DFT results

According to HSE06, PbBF₅ [Pmn2₁] has a strong-absorption onset (α = 10 μm⁻¹) of 7.160 eV, a spectral reflectance at 589 nm of 5.335 %, a n at 589 nm of 1.601, an absorption index k at 589 nm of 0.000, a n at 193 nm of 1.911 and an absorption index k at 193 nm of 0.000. As measured, unstrained TeO2 (P41212) has a refractive index of 2.27 (at 633 nm). At the SCAN+rVV10 level, α-tellurium dioxide [P4₁2₁2] (under biaxial strain of +2% in the (001) plane) shows a strong-absorption onset (α = 10 μm⁻¹) of 3.539 eV, a spectral reflectance at 589 nm of 18.40 %, a n at 589 nm of 2.502, an absorption index k at 589 nm of 0.000, a n at 193 nm of 1.808 and an absorption index k at 193 nm of 1.413.